Calculated properties

* PtVSbS6 in P2_1/m, no. 11: r2SCAN+rVV10 cell volume (Z = 2) 367.0 Å³